Simulation summary

compound, symmetry, system, functional, result
P-31c Ti6O(0001) on Fm-3m Pt(111), -, -, r²SCAN+rVV10, interface separation energy 6.45 J/m²; shortest distance across the interface 2.38 Å; contact potential difference Φ(Ti6O) − Φ(Pt) -1.08 eV
Ba2ScRuO6 (barium scandium ruthenium oxide), Fm-3m, at T = 300 K, r²SCAN, frequency below which phonons contribute 50% of κL 58 cm⁻¹; frequency below which phonons contribute 90% of κL 226 cm⁻¹
C8H17N3O4, P21, -, r²SCAN+rVV10 shifted to the HSE06 gap, refractive index at 589 nm for light polarized at 23° to a 1.52; index of refraction at 589 nm for light polarized 27° from the c-axis 1.60; refractive index at 589 nm for light polarized along b 1.63
Cs4BaF6 (cesium barium fluoride), R-3c, -, r²SCAN, modulus of elasticity in shear 8 GPa; Young's modulus E 22 GPa